We ran r²SCAN on LiMnO2 (space group #59) and found that its net magnetisation per formula unit is 0.00 μ_B.
We ran r²SCAN on BaUPO2 (space group Cmcm) and found that its net magnetisation per formula unit is 0.00 μ_B.